Simulation summary

Task: estimate the r2SCAN+rVV10 with HSE06 band edges result for a v_Te center in Pb3SnTe4 (P4/mmm, #123) (1d (0.5, 0.5, 0.5), growth limit minimizing the defect's ΔH_f) (remark: further charges may be stable).
Answer: formation energy with Fermi level at valence band top (charge +3) 1.69 eV, formation energy with Fermi level at valence band top (charge +2) 1.14 eV, formation energy with Fermi level at valence band top (charge +1) 1.46 eV and formation energy with Fermi level at valence band top (charge 0) 1.70 eV